crystal, symmetry, functional, remark, result
Sr3Sc2O6, I4/mmm, r²SCAN, -, unit-cell volume (Z = 2) 332.7 Å³; volume per atom 15.12 Å³
Ti4V2PdAu, "Pm, monoclinic", GGA-PBEsol, -, unit-cell volume (Z = 1) 120.1 Å³
PbCdSn2Te2Se2, Pmmm, r2SCAN+rVV10, -, unit-cell volume 230.7 Å³; number of atoms in the cell 8
Nb6SnAs, "Pm-3, cubic", r2SCAN+rVV10, -, unit cell volume (Z = 1) 140.9 Å³
YHfPt6, "Amm2, orthorhombic", MACE-MPA-0 (machine-learned potential), -, unit cell volume (48 atoms) 816.8 Å³
MnNiP2, "P21/m, monoclinic", r2SCAN+rVV10, -, unit cell volume (Z = 2) 95.20 Å³
Fe4Pd15Cu, P4/mmm, r²SCAN, -, conventional cell volume 286.8 Å³; number of formula units Z 1; volume per atom 14.34 Å³
ordered MoS1.5Se0.5, "P3m1, trigonal", PET-MAD-S 1.6+D3(BJ) (machine-learned potential), -, conventional cell volume 110.8 Å³; number of atoms in the cell 6; volume per atom 18.47 Å³
Zn3Al2O6, "R3m, rhombohedral", rigid-ion Morse (force field), -, unit cell volume (hexagonal axes) 340.6 Å³; number of atoms in the cell 33
Ru14B9, P-6, r²SCAN, -, unit cell volume 751.4 Å³; number of formula units Z 3
PtIrBr7, "P21/c, monoclinic", r2SCAN+rVV10, -, cell volume V (Z = 4) 972.7 Å³
ScTaPd2Sn2, "R3m, rhombohedral", GGA-PBE, -, conventional cell volume (hexagonal axes) 376.1 Å³; number of atoms in the cell 18
SrAl2SnO6, "P4/mmm, tetragonal", GGA-PBEsol, -, unit cell volume (Z = 1) 102.6 Å³; volume per atom 10.26 Å³
La2YIn3S6, "C2/m, monoclinic", SevenNet-l3i5 (machine-learned potential), -, conventional cell volume (24 atoms) 680.9 Å³; volume per atom 28.37 Å³
Os3O8, "Cmmm, orthorhombic", r²SCAN, -, unit cell volume 282.5 Å³; number of formula units Z 2
Co3Pt, "P21/m, monoclinic", r²SCAN, -, unit cell volume (8 atoms) 96.88 Å³
KMnNiF6, Imma, PBE+U, -, cell volume 557.6 Å³; number of atoms in the cell 36
SmAuAl3, I4mm, r²SCAN, -, cell volume 198.3 Å³; number of formula units Z 2; volume per atom 19.83 Å³
Mg3O2, "P-3m1, trigonal", r²SCAN, -, conventional cell volume (80 atoms) 937.6 Å³; volume per atom 11.72 Å³
TiSi2O6, "C222, orthorhombic", RPBE, -, unit cell volume 295.9 Å³; number of atoms in the cell 18
CuAg3Cd2Ge2S2Te6, P1, HSE, -, unit-cell volume (16 atoms) 462.5 Å³
Pb3SeO6, "R-3, rhombohedral", GGA-PBEsol, doubtful: two programs disagree under PBEsol, unit cell volume (hexagonal axes) 433.8 Å³; number of formula units Z 3
BaRhSi3, "I4mm, tetragonal", HSE, -, unit cell volume 190.5 Å³; number of formula units Z 2
Sc2GaN3, "R3m, rhombohedral", r²SCAN, -, "cell volume V (hexagonal axes, Z = 3) 209.7 Å³"
BeGa2SiAs4, "I-4, tetragonal", r²SCAN, -, unit-cell volume (16 atoms) 331.5 Å³
FePdAgIn, F-43m, GGA-PBE, -, unit-cell volume 267.9 Å³; number of atoms in the cell 16
C15H14ClCuN3O6, "P-1, triclinic", r2SCAN+rVV10, -, unit cell volume 781.6 Å³; number of atoms in the cell 80
HfSnO4, "Imma, orthorhombic", MACE-MPA-0 (machine-learned potential), -, conventional cell volume (Z = 4) 378.6 Å³
HgAlSCl, "P3m1, trigonal", vdW-DF3-opt2, -, unit cell volume 104.7 Å³; number of formula units Z 1; volume per atom 26.18 Å³
Cd2HgS2Te, "P3m1, trigonal", GGA-PBEsol, -, unit cell volume (6 atoms) 167.6 Å³
TlCuCrF6, "C2/c, monoclinic", r2SCAN+rVV10, -, unit cell volume 523.4 Å³; number of atoms in the cell 36
SrNi2BiSb, "P21/m, monoclinic", r²SCAN, -, conventional cell volume 216.5 Å³; number of atoms in the cell 10